r2SCAN+rVV10 gives amorphous Hf56Al44 oxide (remark: a learned potential made the glass) an isochoric specific heat capacity from harmonic phonons at 500 K of 0.429 J/(g K) and an isochoric specific heat capacity from harmonic phonons at 600 K of 0.447 J/(g K).
r2SCAN + spin-orbit coupling predicts that holes in the valence band of HoAgPb [P63mc] (remark: The undoped crystal's own electrons and holes change the coefficient by 10 μV/K or more up to 10²⁰ per cm³ at 300 K, up to 10²¹ at 600 K and up to 10²¹ at 900 K, and the second set's often at heavier doping and lower temperature too. Those values, of which some even have their sign reversed, hang on the overlap, and on giving electrons and holes the same relaxation time. r2SCAN can close a real gap) has a S (600 K, doping 1e+18 cm⁻³) of -28 uV/K, a S (600 K, doping 1e+19 cm⁻³) of -27 uV/K, a S (600 K, doping 1e+20 cm⁻³) of -27 uV/K and a S (600 K, doping 1e+21 cm⁻³) of 16 uV/K.
optB86b-vdW predicts that BaBi2Te4 [R-3m] has a computed smallest direct gap of 0.486 eV.
r2SCAN+U and HSE06 predicts that ZnNi9O10 [P-1] has a high-frequency dielectric constant ε_∞ of 5.01, an ionic dielectric constant ε_ion of 7.52, an index of refraction (n) of 2.24, a birefringence Δn of 0.005, a below-gap reflectance of 0.146 and an α_e of 25.2 Å³ per formula unit.
HSE06 hybrid DFT predicts that MgSn2O3 [Pnma] has a magnetization M of 0.00 Bohr magnetons per atom.
DFT-LDA predicts that ZrSnO4 [Cmmm] has a softest optical mode frequency at q = 0 (negative if unstable) of 97.52 cm-1.
r2SCAN meta-GGA gives SnGe2O4 [P42/mbc] a per-atom electron population of the occupied Ge(4p) states of 1.2, an occupied Ge 4p band centre relative to the VBM of -3.60 eV, a per-atom electron population of the occupied O(2p) states of 5.0 and an occupied O 2p band centre relative to the VBM of -4.50 eV.
r2SCAN+U predicts that LiCo2P3O10 [P21/m] has an elastic constant C11 of 164 GPa, an elastic constant C12 of 78.3 GPa, an elastic constant C13 of 82.4 GPa, an elastic constant C22 of 166 GPa, an elastic constant C23 of 62.2 GPa and an elastic constant C33 of 277 GPa.
BLYP predicts that Sr2FeO2F2 [I4/mmm] has an average DOS within approximately ±0.2 eV of the Fermi level of 0.347 states/eV per atom, an electron spin polarization in an energy window around E_F of -76.72 % and a maximum site-projected spin moment of 2.904 μ_B.
r2SCAN+rVV10 predicts that La6Ge2SbTe3 [C2/m] has a main component V_zz of the EFG tensor at Ge of 1.10 ×10²¹ V/m², an electric field gradient asymmetry η at the germanium nucleus of 0.04, an abs(C_Q) for Ge of 5.22 MHz, a frequency of the uppermost Ge NQR line of 0.870 MHz, a main component V_zz of the EFG tensor at Sb of 2.29 ×10²¹ V/m² and an electric field gradient asymmetry η at the antimony nucleus of 0.29.
r2SCAN meta-GGA gives Ca2CoAuN [P4/mmm] a spectral reflectance R(λ) at 450 nm of 42 %, a spectral reflectance R(λ) at 550 nm of 45 %, a spectral reflectance R(λ) at 633 nm of 46 % and a spectral reflectance R(λ) at 650 nm of 45 %.
r2SCAN+rVV10 predicts that Ag2CdGeTe3Se [Cm] has a modulus of rigidity of 13.3 GPa, an elastic modulus (E) of 36.3 GPa, a Poisson ratio (ν) of 0.36, a density ρ of 5.95 g/cm^3, a B of 44.5 GPa and a universal elastic anisotropy index of 0.89.
PET-MAD-S 1.6+D3(BJ) (machine-learned potential) gives a 2D form of In3SeF7 [P3m1] (2 layers) an energy of cleavage of 0.10 J m-2.
r2SCAN meta-GGA gives GdNi2B2C [I4/mmm] a softest optical mode frequency at q = 0 (negative if unstable) of 124.9 cm-1.
HSE06 hybrid DFT predicts that a W_Nb center in Cu6TaNbSe8 [F-43m] (remark: further charges may be stable) has a (+/0) charge transition level above the VBM of 1.39 eV and a (+/0) charge transition level below the CBM of 0.91 eV.
r2SCAN+D3(BJ)+SOC predicts that the (001) surface of Y4Ga2N [I4/mmm] (14.8 Å film) has an average DOS within approximately ±0.2 eV of the Fermi level of 0.497 states/eV per atom.